DFT results

Crystal, Space group, Case, Theory, Result
orthorhombic PtCuAl₂, No. 44, on the lattice of NiCuAl2, DFT (PBEsol), average nearest-neighbour interatomic distance 2.497 Å; average Pt-site bond length (12 nearest neighbors) 2.630 Å
orthorhombic V₃GaN, No. 63, -, r2SCAN+D3(BJ)-ATM, electronic DOS in a window of about ±0.4 eV centered on the Fermi energy 0.710 states/eV per atom
orthorhombic Ti₃N, No. 65, -, MACE-MPA-0 (machine-learned potential), frequency of the lowest Γ-point optical mode (negative values denote imaginary frequencies) 124.8 1/cm
orthorhombic Ca₂RuIrGe₂, No. 72, -, DFT (r2SCAN), wavelength of the reflectance dip 470 nm; reflectance at the dip 36 %
monoclinic Cr(PO₄)F, No. 15, -, r2SCAN+U, mean atomic volume 11.7 A^3/atom
orthorhombic BiSbO₄, No. 36, -, rSCAN, electron effective mass 1.62 m0
rhombohedral K₂SrCr₂O₈, No. 166, -, DFT (r2SCAN), mean atomic volume 14.9 A^3/atom
TiSnO4, I41md, "substitutional neodymium impurity at the tin site, at the defect's most favorable μ limit", r2SCAN with HSE06 band edges, E_form at the VBM (q = +1) 3.40 eV; E_form at the VBM (q = -1) 3.81 eV